First-principles data

r2SCAN gives a (010) slab of Ba4Y2Cu5FeO14 [Cmmm, no. 65] (2 Cu termination above 4 O) an electron work function of 5.7 eV.